First-principles data

When MgHgZnSe3 (Cm) is calculated with DFT-PBEsol (remark: doubtful), the ε_s is 12.4. When BaDyCuTe3 (Cmcm) (calculated at 600 K) is calculated with r2SCAN+rVV10, the median group velocity v_g of the heat carriers in the most thermally resistive direction is 1.3 km s⁻¹ and the median lifetime of the phonons responsible for heat conduction along the hardest heat-flow direction is 12 ps.